compound	symmetry	theory	lowest bright exciton energy [eV]
C5FeO5	C2/c, no. 15	HSE06+BSE	2.442